First-principles data

Compound & Symmetry & Theory & Result \\
\hline
monoclinic Cu5 Pt2 & No. 12 & DFT-r2SCAN & real part of the relative permittivity at 633 nm -10; absorptive part ε_2 of the complex permittivity for 633 nm light 19 \\
monoclinic Bi1 Rh1 Y2 & No. 11 & r2SCAN+rVV10 & real part of the relative permittivity at 633 nm 4.1; absorptive part ε_2 of the complex permittivity for 633 nm light 18 \\
Y4Mg3Pt2 & P2/m & DFT-r2SCAN & real part of the relative permittivity at 633 nm -3.6; absorptive part ε_2 of the complex permittivity for 633 nm light 14 \\
Bi2SbTe3 & P-3m1 & r2SCAN+rVV10 & real part of the relative permittivity at 633 nm -0.18; absorptive part ε_2 of the complex permittivity for 633 nm light 62 \\
CaNi2GeP & I4mm & DFT-r2SCAN & real part of the relative permittivity at 633 nm 1.9; absorptive part ε_2 of the complex permittivity for 633 nm light 8.6 \\
hexagonal Mg3 Rh2 Y3 Zn1 & No. 189 & DFT-r2SCAN & real part of the relative permittivity at 633 nm -5.2; absorptive part ε_2 of the complex permittivity for 633 nm light 19 \\
hexagonal Ag1 Au1 Cu1 Mg3 Y3 & No. 174 & DFT-r2SCAN & real part of the relative permittivity at 633 nm -11; absorptive part ε_2 of the complex permittivity for 633 nm light 17 \\
orthorhombic Au3 Ca2 In1 & No. 44 & DFT-r2SCAN & real part of the relative permittivity at 633 nm -6.7; absorptive part ε_2 of the complex permittivity for 633 nm light 8.5 \\
monoclinic Ge4 Hf4 Ni1 & No. 12 & DFT-r2SCAN & real part of the relative permittivity at 633 nm 5.2; absorptive part ε_2 of the complex permittivity for 633 nm light 20 \\
Ir2CuB & Cmcm & DFT-r2SCAN & real part of the relative permittivity at 633 nm 3.0; absorptive part ε_2 of the complex permittivity for 633 nm light 19 \\
La2RhPtZn4 & Amm2 & DFT-r2SCAN & real part of the relative permittivity at 633 nm 3.1; absorptive part ε_2 of the complex permittivity for 633 nm light 17 \\
tetragonal Co2 Pd1 Ti1 & No. 123 & DFT-r2SCAN & real part of the relative permittivity at 633 nm 16; absorptive part ε_2 of the complex permittivity for 633 nm light 41 \\
tetragonal Ba1 Pd1 Rh1 Sn2 & No. 129 & DFT-r2SCAN & real part of the relative permittivity at 633 nm -7.4; absorptive part ε_2 of the complex permittivity for 633 nm light 12 \\
Y6PtSe3S2 & C2/m & DFT-r2SCAN & real part of the relative permittivity at 633 nm -2.9; absorptive part ε_2 of the complex permittivity for 633 nm light 6.9 \\
rhombohedral N1 Ti1 & No. 160 & DFT-r2SCAN & real part of the relative permittivity at 633 nm -5.4; absorptive part ε_2 of the complex permittivity for 633 nm light 17 \\
orthorhombic As1 La1 S1 & No. 62 & DFT-r2SCAN & real part of the relative permittivity at 633 nm 10; absorptive part ε_2 of the complex permittivity for 633 nm light 8.1 \\
hexagonal Au1 Ca1 In1 & No. 194 & DFT-r2SCAN & real part of the relative permittivity at 633 nm -7.2; absorptive part ε_2 of the complex permittivity for 633 nm light 23 \\
tetragonal Al4 In1 Rh1 Y1 & No. 123 & DFT-r2SCAN & real part of the relative permittivity at 633 nm 5.0; absorptive part ε_2 of the complex permittivity for 633 nm light 18 \\
orthorhombic La1 Lu1 Ni2 Si4 & No. 38 & DFT-r2SCAN & real part of the relative permittivity at 633 nm 2.7; absorptive part ε_2 of the complex permittivity for 633 nm light 18 \\
orthorhombic B4 Mg1 Mo1 & No. 71 & DFT-r2SCAN & real part of the relative permittivity at 633 nm -1.2; absorptive part ε_2 of the complex permittivity for 633 nm light 11 \\
Ba3Mg4In2 & C2/m & DFT-r2SCAN & real part of the relative permittivity at 633 nm -4.6; absorptive part ε_2 of the complex permittivity for 633 nm light 11 \\
cubic Ga1 La1 Sr1 Zn1 & No. 216 & DFT-r2SCAN & real part of the relative permittivity at 633 nm -6.1; absorptive part ε_2 of the complex permittivity for 633 nm light 28 \\
cubic B6 Ni21 U2 & No. 225 & DFT-r2SCAN & absorptive part ε_2 of the complex permittivity for 633 nm light 24 \\
SrCu2Ga3 & Cmcm & DFT-r2SCAN & real part of the relative permittivity at 633 nm 1.2; absorptive part ε_2 of the complex permittivity for 633 nm light 30 \\